Computed values

formula, space group, theory, result
La₃NaTe₄, P6₃/mmc, r2SCAN+rVV10, unit-cell volume (Z = 2) 549.6 Å³; volume per atom 34.35 Å³
NaNi2GeAs, P4/nmm, r2SCAN+rVV10, conventional cell volume (Z = 2) 157.1 Å³
AlIn₃P₄, I4̄2m, SevenNet-l3i5 (machine-learned potential), unit-cell volume 801.9 Å³; number of formula units Z 4
TaRbF₃, Pm3̄m, r²SCAN, volume of the conventional unit cell (5 atoms) 79.99 Å³
Nb3C2, R-3m, r2SCAN+rVV10, conventional cell volume (hexagonal axes) 193.7 Å³; number of formula units Z 3
NbWTe4, Pmn21, GGA-PBE, cell volume (Z = 2) 330.7 Å³
Mn₄ThC₄, I4/m, r²SCAN, conventional cell volume (18 atoms) 206.3 Å³
Mn₂Ge₃O₈, P4₃32, HSE, unit cell volume (Z = 4) 587.6 Å³; volume per atom 11.30 Å³
Au3In2Bi, Cmcm, GGA-PBEsol, unit-cell volume 551.3 Å³; number of formula units Z 4; volume per atom 22.97 Å³
Sn₂CdBeP₄, I4̄, r²SCAN, unit cell volume (Z = 2) 360.8 Å³
Sr₄SiGeO₈, Cmmm, N12, conventional cell volume 342.8 Å³; number of formula units Z 2; volume per atom 12.24 Å³
Co5Cu3Be8, Pm-3m, GGA-PBEsol, volume of the conventional unit cell 139.5 Å³; number of atoms in the cell 16; volume per atom 8.720 Å³
In₂Cu₄MnSc, P4/mmm, r²SCAN, volume of the conventional unit cell 123.8 Å³; number of formula units Z 1
Pb₃SnSTe₃, P3m1, GGA-PBEsol, unit cell volume 310.4 Å³; number of formula units Z 1
UTl3, Pm-3m, MACE-MPA-0 (machine-learned potential), volume of the conventional unit cell 108.2 Å³; number of atoms in the cell 4; volume per atom 27.04 Å³
CsBSe₃, P2₁/c, r2SCAN+rVV10, unit-cell volume 564.0 Å³; number of formula units Z 4
Ta₇Nb, P4/mmm, r²SCAN, cell volume 144.8 Å³; number of formula units Z 1
SnCuF₆, P3̄1c, r²SCAN, volume of the unit cell 203.6 Å³; number of atoms in the cell 16
Ba3MnBi2O9, P-3m1, GGA-PBEsol, unit cell volume 218.6 Å³; number of formula units Z 1
In3AlP2As2, Cm, vdW-DF-C09, unit cell volume 415.3 Å³; number of formula units Z 2
SnSrSeTe, Pmm2, GGA-PBEsol, unit cell volume (Z = 1) 128.0 Å³; volume per atom 31.99 Å³
Al₃Pt₂, P3̄m1, EAM (force field), cell volume 82.02 Å³; number of formula units Z 1
defect stannite cadmium indium telluride, -, r2SCAN+rVV10, unit cell volume (Z = 2) 491.7 Å³
lithium metagermanate, Cmc2₁, rigid-ion Morse (force field), cell volume 263.9 Å³; number of formula units Z 4